Task: estimate the PET-OMat-S (machine-learned potential) result for MgCoO₂ (#166).
Answer: unit cell volume (hexagonal axes, Z = 3) 116.2 Å³

Q: What does DFT-LDA give for Zr3SiO8 (P4/mmm)?
A: The volume of the conventional unit cell (Z = 1) is 119.4 Å³.

Q: What does r²SCAN give for ScTi2B6 (P6/mmm)?
A: The volume of the conventional unit cell (9 atoms) is 80.86 Å³ and the volume per atom is 8.985 Å³.

Q: What does r²SCAN give for Mn₂TaVO₆ (#146)?
A: The volume of the unit cell (hexagonal axes) is 330.6 Å³ and the number of atoms in the cell is 30.

Task: estimate the revPBE+D3 result for β-Ag₈SnSe₆ (remark: it relaxed far from the starting structure).
Answer: unit cell volume 651.6 Å³ and number of atoms in the cell 30

Task: estimate the PET-OMat-S (machine-learned potential) result for YCuTe₂ (#156).
Answer: cell volume 113.9 Å³ and number of formula units Z 1

Task: estimate the r2SCAN+D3(BJ) result for CdI2 (R-3m).
Answer: unit-cell volume (hexagonal axes) 327.1 Å³ and number of formula units Z 3

Q: What does r²SCAN give for BaZnAsF (#129)?
A: The volume of the unit cell (Z = 2) is 171.4 Å³.

Q: What does r2SCAN+rVV10 give for Ti₅Fe₄Au (#123)?
A: The conventional cell volume is 134.0 Å³ and the number of atoms in the cell is 10.

Q: What does rMS-RPBEl give for WPd4 (I4/m)?
A: The volume of the unit cell is 147.0 Å³ and the number of formula units Z is 2.

Q: What does MACE-MPA-0 (machine-learned potential) give for SnSiGe2 (P3m1)?
A: The unit cell volume is 303.3 Å³ and the number of atoms in the cell is 12.

Task: estimate the HSE12 result for ScTaC₂ (#166).
Answer: volume of the unit cell (hexagonal axes) 139.0 Å³ and number of atoms in the cell 12

Task: estimate the PET-OMat-S (machine-learned potential) result for Pd₂Au₃Sb₂Si₃ (#10).
Answer: unit-cell volume (10 atoms) 190.2 Å³

Task: estimate the HSE result for MgHg₂Se₂S (#1).
Answer: unit cell volume (12 atoms) 326.0 Å³ and volume per atom 27.17 Å³

Task: estimate the optB88-vdW result for C15 ScIr₂ (#227).
Answer: unit cell volume 405.1 Å³ and number of atoms in the cell 24

Q: What does r2SCAN+D3(BJ) give for Sb2Te3 (C2/m)?
A: The conventional cell volume (10 atoms) is 327.3 Å³.

Q: What does r²SCAN give for CuAl₅ (#123)?
A: The cell volume (Z = 1) is 90.24 Å³.

Q: What does r²SCAN give for tetragonal YNbO₄?
A: The volume of the conventional unit cell (Z = 4) is 296.7 Å³.

Task: estimate the r²SCAN result for Y₂Pd₂Si (#15).
Answer: cell volume 397.8 Å³, number of formula units Z 4 and volume per atom 19.89 Å³

Q: What does r2SCAN+rVV10 give for CoTaTe₂ (#14)?
A: The conventional cell volume (16 atoms) is 365.4 Å³.

Q: What does r2SCAN50 give for LiScRhAs (#216)?
A: The volume of the conventional unit cell (Z = 4) is 226.8 Å³ and the volume per atom is 14.18 Å³.

Q: What does PET-MAD-S 1.6 (machine-learned potential) give for BaSeCl (#71)?
A: The unit cell volume (Z = 4) is 408.2 Å³.

Q: What does r²SCAN give for Ti₃C₂N (#194)?
A: The unit cell volume (Z = 2) is 120.6 Å³.

Task: estimate the GGA-PBEsol result for TaAu₂Cu (#123).
Answer: volume of the unit cell (4 atoms) 62.25 Å³

Q: What does r²SCAN give for Ni₃Rh₂AgGa₄Bi (#63)?
A: The cell volume V (44 atoms) is 643.3 Å³.

Q: What does r²SCAN give for Ba₂Pd₄BiAs₃ (#115)?
A: The unit-cell volume is 223.6 Å³ and the number of atoms in the cell is 10.

Q: What does r²SCAN give for Co₂Rh₃NiAl₆ (#6)?
A: The cell volume V (12 atoms) is 148.5 Å³.

Q: What does r2SCAN+rVV10 give for V2O5 (C2/c)?
A: The volume of the unit cell is 850.9 Å³, the number of atoms in the cell is 84 and the volume per atom is 10.13 Å³.

Q: What does PET-OMat-S+D3(BJ) (machine-learned potential) give for Cd₂MgS₂Te (#44)?
A: The cell volume is 326.5 Å³, the number of formula units Z is 2 and the volume per atom is 27.21 Å³.

Q: What does DFT-LDA give for GaAl4P3As2 (R3m)?
A: The conventional cell volume (hexagonal axes) is 629.7 Å³ and the number of formula units Z is 3.

Task: estimate the GGA-PBEsol result for HfNiSn half-Heusler.
Answer: volume of the unit cell (12 atoms) 219.7 Å³

Task: estimate the EAM (force field) result for TaW₂Mo₅ (#131).
Answer: volume of the conventional unit cell 256.0 Å³ and number of formula units Z 2